Calculated properties

compound	symmetry	method	result
InLaMg	P-62m	r2SCAN	unit cell volume (Z = 3) 258.4 Å³
Mg3O4Zn	Pm-3m	rigid-ion Morse (force field)	volume of the unit cell 75.28 Å³; number of formula units Z 1
CaSi2B2O8	P21/c	r2SCAN	volume of the conventional unit cell (52 atoms) 547.6 Å³
B2Os3Y	P6/mmm	HSE12s	unit-cell volume (6 atoms) 78.53 Å³; volume per atom 13.09 Å³
BNaO8Si3	P-1	r2SCAN+rVV10	unit cell volume 289.6 Å³; number of formula units Z 2; volume per atom 11.14 Å³
As4BaLaPd4	C2/m	SevenNet-l3i5 (machine-learned potential)	cell volume (Z = 2) 419.6 Å³; volume per atom 20.98 Å³
Ca2LaN	R-3m	r2SCAN	volume of the conventional unit cell (hexagonal axes, 24 atoms) 698.9 Å³
CuGaIrPd	F-43m	PET-MAD-S 1.6 (machine-learned potential)	conventional cell volume (Z = 4) 213.8 Å³
LiMn2P5O16	Pc	r2SCAN+U	cell volume (48 atoms) 609.6 Å³
GaAlPSb	Pmm2	PBEsol	cell volume V 97.34 Å³; number of formula units Z 1; volume per atom 24.33 Å³
CoPdSi2	P4mm	PET-OMat-S (machine-learned potential)	volume of the conventional unit cell 51.48 Å³; number of atoms in the cell 4
Bi2RbS4Tl	P2/m	r2SCAN	cell volume 224.7 Å³; number of formula units Z 1